We ran r2SCAN on hexagonal YAuO₂ (P6₃/mmc, hexagonal) and found that its energy above the hull (EAH) is 59 meV per atom, its cohesive energy of the solid is 5.75 eV/atom, its ρ_calc is 8.00 g cm⁻³ and its ΔHf (incl. SOC) is -2.436 eV/atom.